Computed values

| formula | space group | case | functional | remark | result |
|---|---|---|---|---|---|
| Ag2ScInO4 | P-3m1, no. 164 | Zr-for-Sc substitution | DD-RSH-CAM | - | transition level above valence band (+1/0) 2.87 eV; transition level below conduction band (+1/0) 0.05 eV |
| Ag2Ta4O11 | R-3c, no. 167 | vacancy on the Ta sublattice, Wyckoff 6b, (x, y, z) = (0, 0, 0) | r²SCAN with HSE06 band edges | - | transition level above valence band (-4/-5) 1.57 eV; transition level below conduction band (-4/-5) 2.56 eV |
| a-La–O (40 at.% La and 60 at.% O) | - | Ni-for-La substitution, averaged over sites | HSE | this method failed its lab check; a learned potential made the glass | transition level above valence band (+1/0) 0.95 eV; transition level below conduction band (+1/0) 3.80 eV; transition level above valence band (0/-1) 1.48 eV; transition level below conduction band (0/-1) 3.26 eV; transition level above valence band (-1/-2) 3.39 eV; transition level below conduction band (-1/-2) 1.36 eV |
| Cu2CdSnTe3S | Cm, no. 8 | interstitial H | r²SCAN+rVV10 with HSE06 band edges | further charges may be stable | transition level above valence band (+1/-1) 0.61 eV; transition level below conduction band (+1/-1) 0.11 eV |
| Cu3Ga3Te4Se2 | C2, no. 5 | vacancy on the Te sublattice, direct coordinates 0.17 0.26 0.17, Wyckoff symbol 4c | r²SCAN+rVV10 with HSE06 band edges | further charges may be stable | transition level above valence band (0/-2) 0.88 eV; transition level below conduction band (0/-2) 0.43 eV |
| Ge7Si9 | Pm, no. 6 | Al-for-Ge substitution, 1a site at (0.63, 0, 0.63) | r²SCAN with HSE06 band edges | - | transition level above valence band (0/-1) 0.02 eV; transition level below conduction band (0/-1) 0.97 eV |
| 2H-MoS2 | P63/mmc, no. 194 | F-for-S substitution | DD-RSH-CAM | The perfect crystal gains by a distortion that a defect or a carrier set off in another calculation, so it is probably unstable at 0 K, and these numbers are for the undistorted form | transition level above valence band (+1/0) 0.48 eV; transition level below conduction band (+1/0) 0.91 eV; transition level above valence band (0/-1) 1.38 eV; transition level below conduction band (0/-1) 0.01 eV |
| AgMg2InS4 | I-42m | Al on Mg's site | HSE | further charges may be stable | transition level above valence band (+1/0) 2.76 eV; transition level below conduction band (+1/0) 0.06 eV |